Computed values

When δ-NbN(100)/arsenic telluride (001) is calculated with r2SCAN+rVV10 (remark: this method failed a lab check: work of separation), the work of separation is 1.27 J/m².
We ran DFT-r2SCAN on Mg4Pt7Ge6 (space group Im-3m) and found that its nearest neighbours (Pt–Ge) is 2.56 Å and its nearest neighbours (Mg–Pt) is 2.90 Å.
We ran r2SCAN with HSE06 band edges on the O vacancy in ScAlCO (space group P6_3mc, no. 186) (growth conditions giving the lowest defect formation energy) (remark: further charges may be stable) and found that its formation energy with Fermi level in mid gap is 0.69 eV.
When the YMnVSi2 (100) surface (space group I-4m2, no. 119) (7.6 Å thick) is calculated with PBEsol+DMFT, the largest lasting moment of a d shell in the paramagnet is 1.844 μB, the largest instantaneous moment of a d shell is 2.614 μB and the mass enhancement of the quasiparticles is 2.333.
When holes in BiIn3S6 (space group P2_1/m, no. 11) is calculated with HSE06+SOC, the Seebeck coefficient at 300 K (doping 1e+18 per cm³) is 599 μV/K, the Seebeck coefficient at 300 K (doping 1e+19 per cm³) is 400 μV/K, the Seebeck coefficient at 300 K (doping 1e+20 per cm³) is 202 μV/K and the Seebeck coefficient at 300 K (doping 1e+21 per cm³) is 33 μV/K.
We ran r2SCAN shifted to the HSE06 gap on CaCO3-IIIb and found that its refractive index at 589 nm (at 58° from a) is 1.54, its refractive index at 589 nm (at 38° from c) is 1.70 and its refractive index at 589 nm (at 32° from a) is 1.73.
We ran DFT-r2SCAN on Mg3IrGa3Ge2 (space group P-62m, no. 189) and found that its mean Bader charge (Mg) is 1.61 e, its mean Bader charge (Ir) is -2.05 e, its mean Bader charge (Ga) is 0.16 e and its mean Bader charge (Ge) is -1.64 e.
We ran DFT-r2SCAN on Ni2Rh2Ir5 (space group C2/m, no. 12) and found that its formation energy is 0.0 eV per atom.
We ran DFT-r2SCAN on Hf3C2As (space group P6_3/mmc, no. 194) and found that its states at Fermi level with spin-orbit coupling is 0.29 per eV per atom.
We ran r2SCAN+rVV10 on Cs6Au3HBr2 (space group C2/m, no. 12) and found that its energy above hull is 82 meV/atom, its cohesive energy is 2.60 eV/atom, its density is 4.89 g/cm³ and its formation energy with spin-orbit coupling is -0.782 eV/atom.
We ran DFT-r2SCAN on MoCrAs2 (space group Imm2) and found that its plasma frequency is 2.13 eV, its rms Fermi velocity is 2.89 ×10⁵ m/s, its resistivity times mean free path is 35.8 ×10⁻¹⁶ Ω m², its lowest plasma frequency is 0.49 eV, its highest plasma frequency is 3.29 eV and its resistivity times mean free path along best axis is 16.9 ×10⁻¹⁶ Ω m².
We ran DFT-r2SCAN on Co5Ir (space group P-62m, no. 189) and found that its states at the Fermi level per eV per atom of its element (Co 3d) is 0.71 and its states at the Fermi level per eV per atom of its element (Ir 5d) is 0.44.
We ran DFT-HSE06 on BaCaCuO3 (space group C2/m, no. 12) and found that its computed least direct gap is 3.25 eV.
We ran r2SCAN+SOC on C12H18N4Se2 (space group C2/c, no. 15) and found that its valence spin splitting is 0.00 meV, its valence spin splitting coefficient α is 0.00 eV Å, its conduction spin splitting is 0.00 meV and its conduction spin splitting coefficient α is 0.00 eV Å.
When Tl4In3AlS8 (space group Cc, no. 9) is calculated with r2SCAN+rVV10, the formation energy is -0.8 eV per atom.
We ran r2SCAN+rVV10 on TlScSnS3 (space group Cmcm, no. 63) and found that its hole density of states mass is 2.3 m_e, its effective density of valence states at 300 K is 8.8e+19 per cm³ and its distance to the next valence band is 0.20 eV.
When Mo2C8O2NCl4 (space group Amm2, no. 38) (wavelength: 633, thickness: 10) is calculated with DFT-PBEsol, the redness a* is 17, the yellowness b* is 12, the chroma C* is 21, the share of sunlight that a flat surface absorbs is 62 %, the transmittance of daylight through a film 10 nm thick is 94 % and the width of the hyperbolic range of photon energy is 1.96 eV.
We ran r2SCAN with HSE06 band edges on S on O's site in TiO2-II (space group Pbcn) (remark: further charges may be stable) and found that its zero phonon line (electron capture at charge +1) is 2.26 eV, its relaxation energy (electron capture at charge +1) is 0.71 eV, its mean phonon energy (electron capture at charge +1) is 60 meV, its lower bound on the Huang Rhys factor (electron capture at charge +1) is 11.9, its classical barrier to nonradiative capture (electron capture at charge +1) is 0.83 eV and its emission peak if radiative (electron capture at charge +1) is 1.54 eV.
When Cs2GaSb2 (space group Pnma, no. 62) is calculated with r2SCAN+rVV10, the hole mass (along c) is 0.64 m_e, the hole mass (along b) is 2.4 m_e and the hole mass (along a) is 3.5 m_e.
We ran AFQMC on BiS2 (space group P-1, no. 2) and found that its cohesive energy is 3.174 eV/atom.
We ran r2SCAN+U on MgCoTeO6 (space group P-31c, no. 163) and found that its mean electron effective mass is 6.70 electron masses.
When Fe2Cr(PO4)3 (space group R-3c, no. 167) is calculated with DFT-HSE06, the sizes of the largest moments within atomic spheres (Fe) is 4.01 μB and the sizes of the largest moments within atomic spheres (Cr) is 2.54 μB.
We ran DFT-HSE06 on Sr2AuCuAs2 (space group P-6m2, no. 187) and found that its bulk modulus is 60 GPa.
When rhombohedral MoB2 (at p = 2.5 GPa) is calculated with DFT-r2SCAN, the lowest optical phonon at the zone centre (negative if imaginary) is 194.6 cm⁻¹.